r2SCAN+rVV10 predicts that Sr3EuN2I2 [P3m1] has an E(VB) − E(VB−1) in the spin channel of the valence-band maximum of 0.00 eV and an energy separation between the spin-up and spin-down valence-band maxima of 1.73 eV.
r2SCAN+U+rVV10 predicts that Ti2Br3Cl3 [Pm] has an E(VB) − E(VB−1) in the spin channel of the valence-band maximum of 0.00 eV.
r2SCAN+U predicts that ScCrO3 [P2_13] has an E(VB) − E(VB−1) in the spin channel of the valence-band maximum of 0.00 eV.
r2SCAN+rVV10 predicts that Sr2AgUS5 [Cmc2_1] has an E(VB) − E(VB−1) in the spin channel of the valence-band maximum of 0.11 eV.